Compound & Space group & Functional & Remark & Result & expt. \\
\hline
Nb$_2$Se$_5$ & C2/m & r2SCAN+rVV10 & - & density 6.02 g/cm³; energy above competing phases 11 meV/atom; cohesive energy 4.74 eV/atom; states at Fermi level 0.21 per eV per atom & - \\
GeSe & Cmcm & r2SCAN+rVV10 & - & density 4.80 g/cm³; cohesive energy 3.59 eV/atom; states at Fermi level 0.073 per eV per atom & GeSe (Pnma): cohesive energy 642 kJ/mol (heats of formation); GeSe (orthorhombic, Pnma): density 5.6 g/cm³ (298 K) \\
a-Al$_2$O$_3$–La$_2$O$_3$–TiO$_2$ (42 mol% Al$_2$O$_3$, 26.1 mol% La$_2$O$_3$, 31.9 mol% TiO$_2$) & - & r2SCAN+rVV10 & a learned potential made the glass & density 4.405 g/cm³; Young's modulus 102 GPa; mean coordination of the cations 5.45; mean bond length 2.120 Å; formation energy -3.43 eV/atom & - \\
L12 Pd$_3$Cr & - & r2SCAN & - & density 10.46 g/cm³; energy above competing phases -22 meV/atom; cohesive energy 4.11 eV/atom; states at Fermi level 1.35 per eV per atom & - \\
a-HfO$_2$–Al$_2$O$_3$ (70.1 mol% HfO$_2$, 29.9 mol% Al$_2$O$_3$) & - & r2SCAN+rVV10 & a learned potential made the glass & density 7.00 g/cm³ & - \\
Ir$_2$Sc$_6$B & Immm & r2SCAN & - & density 6.60 g/cm³; energy above competing phases 79 meV/atom; cohesive energy 5.65 eV/atom; states at Fermi level 0.50 per eV per atom & - \\
MoInO$_4$ & Cmmm & r2SCAN+U & - & density 6.31 g/cm³; energy above competing phases 8 meV/atom & - \\
Cu7Ge & Pmmn & r2SCAN & - & density 9.03 g/cm³; energy above competing phases 14 meV/atom; cohesive energy 3.88 eV/atom; states at Fermi level 0.29 per eV per atom & - \\
Zn$_5$Se$_2$S$_2$Te & Imm2 & PBEsol & - & density 5.100 g/cm³; mean distance to the nearest neighbour 2.378 Å; lattice constant a 3.969 Å; lattice constant b 19.83 Å; lattice constant c 5.599 Å; mean distance from Se to its 4 nearest neighbours 2.443 Å & - \\
a-Si$_{0.57}$Al$_{0.23}$B$_{0.12}$Ba$_{0.08}$O$_{0.73}$N$_{0.68}$ & - & r2SCAN+rVV10 & a learned potential made the glass & density 3.033 g/cm³; Young's modulus 123.715 GPa; mean coordination of the cations 4.203; mean bond length 1.886 Å; formation energy -2.035 eV/atom & - \\
a-Ge$_5$As$_{17}$Te$_{78}$ (at.%) & - & a learned potential & - & density 5.548 g/cm³; number density 28.830 atoms/nm³; mean coordination 2.536 & - \\
amorphous Ni48B29P23 & - & r2SCAN & a learned potential made the glass & density 6.063 g/cm³; formation energy -0.153 eV/atom & - \\